Y2CoRuGa [Imm2] was studied in r2SCAN, where its resistivity times mean free path along worst axis equals 28.4 ×10⁻¹⁶ Ω m² and its spin polarisation of current equals 12 %.
CaYHf2N4 [Imma] was studied in r2SCAN, where its shear modulus equals 157 GPa and its Young's modulus equals 376 GPa.
Within r2SCAN+U, monoclinic CrCs2P3O10 [#14] is found to have an energy above hull of 0.0 meV/atom and a density of 3.54 g/cm³.
Within r2SCAN + SOC, hole carriers in hexagonal TiBaSi3O9 [#188] is found to have a Seebeck coefficient at 900 K (doping 1e+18 per cm³) of 798 μV/K, a Seebeck coefficient at 900 K (doping 1e+19 per cm³) of 600 μV/K, a Seebeck coefficient at 900 K (doping 1e+20 per cm³) of 402 μV/K and a Seebeck coefficient at 900 K (doping 1e+21 per cm³) of 205 μV/K.
monoclinic BaAgMgF7 (barium silver magnesium fluoride) [#14] was studied in r2SCAN, where its calculated least direct gap equals 1.35 eV.
Within r2SCAN+rVV10, NbSb2 (20-1) deposited on LaSeF (10-10) is found to have a shortest distance across of 2.14 Å and an interface dipole of 0.90 eV.
Within r2SCAN shifted to the HSE06 gap, K2TiO2Se [C2/c] is found to have a refractive index at long wavelengths of 1.98, an electronic permittivity of 3.92, a refractive index at 589 nm of 2.06, a birefringence at long wavelengths of 0.223, a birefringence at 589 nm of 0.295 and a Abbe number of 16.
trigonal Zr3HfC2Te2 [#156] was studied in r2SCAN, where its elastic constant (C11) equals 258 GPa, its elastic constant (C12) equals 76.9 GPa, its elastic constant (C13) equals 87.6 GPa, its elastic constant (C33) equals 278 GPa, its elastic constant (C44) equals 112 GPa and its elastic constant (C14) equals 0.3 GPa.
The (11-20) surface of pilsenite (Bi4Te3) [R-3m] (9.0 Å film) was studied in PET-OMAD-S+D3(BJ) (machine-learned potential), where its surface energy equals 0.8 J/m².
C14H13NO7 [P21] was studied in r2SCAN+rVV10, where its mean Bader charge (C) equals 0.39 e, its mean Bader charge (H) equals 0.09 e, its mean Bader charge (O) equals -0.99 e and its mean Bader charge (N) equals 0.36 e.
Within r2SCAN+U shifted to the HSE06 gap, monoclinic KFePdO4 (potassium iron palladium oxide) [#10] is found to have a refractive index at 589 nm (perpendicular to the ab plane) of 2.01, a refractive index at 589 nm (along a) of 2.40 and a refractive index at 589 nm (along b) of 2.46.
Within r2SCAN, tetragonal CaRh4Si2 (calcium rhodium silicide) [#136] is found to have an electrons per atom (filled shells, Rh 4d) of 8.4, a band centre from the Fermi level (filled shells, Rh 4d) of -2.72 eV, an electrons per atom (filled shells, Si 3p) of 2.8 and a band centre from the Fermi level (filled shells, Si 3p) of -3.73 eV.
Within r2SCAN, tetragonal intermetallic V2FePt [#123] is found to have a formation energy of -0.2 eV per atom.
Within r2SCAN, tetragonal intermetallic Nb3PdAu [#107] (remark: metallic, and in good metals electrons carry most of the heat) is found to have a bulk over shear modulus of 3.05, a longitudinal sound speed of 4.91 km/s, a transverse sound speed of 2.34 km/s, a mean sound speed of 2.64 km/s, a Debye temperature of 304 K and a minimum lattice thermal conductivity of 0.80 W/(m K).
Within PBEsol, rhombohedral ordered Sc0.5Ga0.5N [#160] (same cell size and shape as ScAlN2) is found to have a lowest optical phonon at the zone centre (negative if imaginary) of 60.94 cm⁻¹, a mean electronic relative permittivity of 6.606, a long-wavelength refractive index (mean over directions) of 2.570 and a birefringence (extraordinary less ordinary index) of -0.064.
Within r2SCAN with HSE06 band edges, the point defect Sb_Sn in orthorhombic Al4SnO7 (aluminum tin oxide) [#31] (remark: further charges may be stable) is found to have an emission width at 300 K (hole capture at charge 0) of 0.79 eV.
Within r2SCAN+rVV10, orthorhombic BiSbTe [#62] is found to have a colour CIELAB (L*) of 79, a colour CIELAB (a*) of 1, a colour CIELAB (b*) of -1 and a colour CIELAB (C*) of 1.
Within r2SCAN, tetragonal LiAg5Cl8 (lithium silver chloride) [#82] is found to have a wavelength (dip in reflectance) of 490 nm and a reflectance (dip in reflectance) of 4 %.
Within r2SCAN, rhombohedral Sc3C2 (scandium carbide) [#167] is found to have a calculated band gap of 0.0 eV.
Within rigid-ion Morse (force field), rhombohedral ZnSiO3 [#161] is found to have a shear modulus (Hill average) of 74.97 GPa, a Young's modulus (Hill average) of 198.7 GPa, an elastic constant C11 of 406.2 GPa, an elastic constant C12 of 166.5 GPa, an elastic constant C13 of 73.28 GPa and an elastic constant C33 of 309.4 GPa.
rhombohedral intermetallic Ir3Zn2 [#166] (same cell size and shape as Ir3Cu2) was studied in r2SCAN, where its mean distance to the nearest neighbour equals 2.629 Å and its mean distance from the Zn site to its 12 nearest neighbours equals 2.660 Å.
Within r2SCAN+rVV10 with HSE06 band edges, the point defect H_i in monoclinic ordered SrSe0.2S0.8 [#12] (at the defect's most favorable μ limit) is found to have a formation energy with Fermi level in mid gap of 1.71 eV.
orthorhombic HfP2S6 [#43] was studied in r2SCAN+rVV10 and r2SCAN, where its strongest infrared line equals 580 cm-1, its strongest infrared line's intensity equals 547 km/mol, its total infrared intensity equals 3338 km/mol and its highest polar longitudinal frequency equals 619 cm-1.
Within r2SCAN, Ti2GaC MAX phase [P63/mmc] is found to have a formation energy of -0.9 eV per atom.
Within r2SCAN, the Mössbauer signal from 151Eu nuclei in orthorhombic Eu4LuSn3S12 (europium lutetium tin sulfide) [#26] is found to have a mean isomer shift against EuF3 of -9.5 mm/s.
Within r2SCAN, Ta2Ir2GaSb [I-42d] is found to have a rms displacement along one axis at 0 K (Ta) of 0.027 Å, a rms displacement along one axis at 0 K (Ir) of 0.026 Å, a rms displacement along one axis at 0 K (Ga) of 0.038 Å and a rms displacement along one axis at 0 K (Sb) of 0.030 Å.
Within r2SCAN, orthorhombic intermetallic Sr4PdGa3 [#25] is found to have a bulk modulus of 34 GPa.
Within r2SCAN+rVV10 with HSE06 band edges, the point defect Ni_In in chalcopyrite InAgTe2 is found to have a transition level above valence band (0/-1) of 0.38 eV and a transition level below conduction band (0/-1) of 0.61 eV.
cubic intermetallic FeRuPtGa [#216] was studied in r2SCAN, where its log moment slope with log volume equals 0.43 and its hydrostatic bulk modulus equals 221 GPa.
Within r2SCAN, Zr6O [P-31c] is found to have a states at the Fermi level of 0.43 per eV per atom.
Within r2SCAN+U, monoclinic Sr2MnWO6 (strontium manganese tungsten oxide) [#12] is found to have a field gradient Vzz (Sr) of -3.97 ×10²¹ V/m², a field gradient's asymmetry (Sr) of 0.53, a quadrupole coupling size (Sr) of 29.3 MHz, a highest NQR line (Sr) of 4.77 MHz, a field gradient Vzz (Mn) of -0.75 ×10²¹ V/m² and a field gradient's asymmetry (Mn) of 0.58.
cubic Mg3NF3 [#221] (for T = 600 K) was studied in r2SCAN, where its cubic forces at classical thermal displacements percent of harmonic equals 19, its four phonon percent of heat carrying phonons scattering equals 24 and its tunnelling percent of conductivity equals 10.